DFT results

We ran r²SCAN on Y2Pt4Al5 in Fmmm and found that its stiffness coefficient c44 is 56.1 GPa, its stiffness coefficient c55 is 77.5 GPa and its stiffness coefficient c66 is 66.1 GPa.